First-principles data

With PBEsol+D3(BJ), we obtain for Rb5HBr3F in Cm a CBM effective mass of 0.68 m_0.
With r²SCAN+rVV10, we obtain for Sb₃As₂ in R3̄m, no. 166 a principal component of the electric field gradient at the arsenic site of -0.44 ×10²¹ V/m², an asymmetry parameter η of the As EFG tensor of 0.00, an abs(CQ) for As of 3.34 MHz and a frequency of the uppermost As NQR line of 1.67 MHz.
With r²SCAN+D3(BJ)-ATM, we obtain for cadmium metaborate in Cccm, no. 66 ([100] axis strained uniaxially by +0.8%) a calculated Eg^dir of 3.830 eV.
Calculations on Cmcm CaAg(010) on R-3m Bi2Se3(0001) with r²SCAN+rVV10 (remark: this method failed a lab check: work of separation) yield a work of interfacial separation of 1.37 J m⁻².
Calculations on PbSnS₂ in Amm2, no. 38 ((001) in-plane biaxial strain of -1%) with r²SCAN+rVV10 yield a longest center-to-vertex distance in the S coordination polyhedron of 2.893 Å and an εzz (z normal to the (001) plane) of 0.518 %.
Calculations on VRhGa in P63/mmc with r2SCAN meta-GGA yield a g(EF) of 0.58 per eV per atom.
With SCAN, we obtain for CaFe2Si2 in I4/mmm (at 2 GPa) a density of states within about 0.2 eV of the Fermi energy of 0.406 states/eV per atom, a spin polarization near the Fermi level of 50.86 % and a largest local spin magnetic moment μ_spin of 2.167 Bohr magnetons.
With r²SCAN+U, we obtain for europium(II) molybdate in I4₁/a, no. 88 a mass density of 6.28 g/cm3, an energy relative to competing phases of -62 meV/atom and a density of states at the Fermi level of 0.52 per eV per atom.
With r2SCAN meta-GGA, we obtain for La₄Ru₂Ag₅ in P2/m, no. 10 a width of the photon-energy range with hyperbolic dispersion of 0.00 eV and a mean imaginary dielectric constant ε₂ due to interband transitions at wavelengths of 800 to 2500 nm of 37.
Calculations on MgTa₂Pt₄Zn in R3̄m, no. 166 with MS-PBEl yield a density of states within about 0.2 eV of the Fermi energy of 0.624 states/eV per atom.
Calculations on P-6m2 TaN(10-11) on Pnma Tl2BeF4(001) with r²SCAN+rVV10 (remark: this method failed a lab check: work of separation) yield a work of interfacial separation of 1.64 J m⁻².
With HSE06 hybrid DFT, we obtain for Zn₂MoO₄(SeO₃) in P2₁, no. 4 an E_form of -1.51 eV per atom.